First-principles data

Q: What does r2SCAN give for CaCdPI [P63mc]?
A: The unit cell volume (8 atoms) is 234.7 Å³ and the volume per atom is 29.34 Å³.

Q: What does HSE06+D3 give for YBiSe3 [Pnma]?
A: The unit cell volume (Z = 4) is 498.0 Å³.

Q: What does PBE give for Pb2BiTaS6 [C2/m]?
A: The volume of the conventional unit cell (20 atoms) is 510.1 Å³.

Q: What does r2SCANh give for α-SrAl2O4?
A: The conventional cell volume is 381.1 Å³, the number of formula units Z is 4 and the volume per atom is 13.61 Å³.

Task: estimate the r2SCAN result for Rb3Na2Gd5O10 [P-1].
Answer: cell volume 335.2 Å³ and number of atoms in the cell 20

Q: What does rigid-ion Morse (force field) give for sillimanite (Al2SiO5)?
A: The cell volume V is 321.0 Å³ and the number of atoms in the cell is 32.

Task: estimate the r2SCAN result for KBaBiWO6 [R3].
Answer: volume of the conventional unit cell (hexagonal axes) 458.7 Å³, number of atoms in the cell 30 and volume per atom 15.29 Å³

Task: estimate the PBE result for rock salt CeO.
Answer: unit cell volume 124.0 Å³ and number of atoms in the cell 8

Q: What does SevenNet-0+D3(BJ) (machine-learned potential) give for InVO4 [I41/a]?
A: The unit cell volume (24 atoms) is 269.8 Å³.

Task: estimate the PBEsol result for Rb3K2LiSb2 [R-3m].
Answer: volume of the conventional unit cell (hexagonal axes) 926.6 Å³ and number of formula units Z 3

Task: estimate the r2SCAN result for TaTiSi2 [Cmmm].
Answer: volume of the unit cell (8 atoms) 120.8 Å³

Q: What does PBEsol give for Mg2Cd2Hg2TeS5 [C2]?
A: The unit-cell volume is 615.1 Å³ and the number of atoms in the cell is 24.